Calculated properties

P-3m1 SnS2(0001)/Fm-3m ZrO2(111) interface by r²SCAN+rVV10 with HSE06 band edges → hole barrier from the film into the substrate 0.179 eV, electron barrier from the substrate into the film -2.53 eV
Fm-3m PbF2(110)/I-42d CuGaS2(110) interface by r²SCAN+rVV10 with HSE06 band edges → hole barrier from the film into the substrate -2.42 eV, electron barrier from the substrate into the film 0.824 eV
Pnma Ca2Si(001)/P2_1 Te2O5(100) interface by r²SCAN+rVV10 with HSE06 band edges → hole barrier from the film into the substrate 3.63 eV, electron barrier from the substrate into the film 0.97 eV
Pnma CaMnO3(010)/P4/nmm WO3(001) interface by r²SCAN+rVV10 with HSE06 band edges → hole barrier from the film into the substrate 0.496 eV, electron barrier from the substrate into the film 0.741 eV
I-42d CdGeAs2(110)/I-42d AgGaSe2(110) interface, fit 3 by HSE06 hybrid DFT (remark: this method missed its lab check) → hole barrier from the film into the substrate 0.72 eV, electron barrier from the substrate into the film -0.23 eV
P6_3/mmc MoTe2(0001)/Fm-3m K2Se(111) interface by r²SCAN+rVV10 with HSE06 band edges → hole barrier from the film into the substrate -0.427 eV, electron barrier from the substrate into the film -2.18 eV
I-42d AgGaSe2(101)/I-42d MgGeP2(101) interface, fit 2 by r²SCAN+rVV10 (remark: this method missed its lab check) → hole barrier from the film into the substrate 0.26 eV, electron barrier from the substrate into the film -0.61 eV
R-3m GaGeTe(0001)/F-43m GaAs(111)A interface, fit 2 by r²SCAN+rVV10 with HSE06 band edges → hole barrier from the film into the substrate -0.516 eV, electron barrier from the substrate into the film -1.02 eV
I-42d ZnSnSb2(110)/Pbcn CaB2O4(101) interface by r²SCAN+rVV10 with HSE06 band edges → hole barrier from the film into the substrate 4.07 eV, electron barrier from the substrate into the film -2.79 eV
Fm-3m KF(100)/C2/c Y2MoO6(100) interface by r²SCAN+rVV10 with HSE06 band edges → hole barrier from the film into the substrate -3.31 eV, electron barrier from the substrate into the film 1.76 eV
Cmcm CsCuO(110)/P6_3/mmc WSe2(0001) interface by r²SCAN+rVV10 with HSE06 band edges → hole barrier from the film into the substrate 0.782 eV, electron barrier from the substrate into the film 1.55 eV
Fm-3m SrCl2(110)/Pna2_1 BeSiN2(010) interface by r²SCAN+rVV10 with HSE06 band edges → hole barrier from the film into the substrate -0.933 eV, electron barrier from the substrate into the film -0.789 eV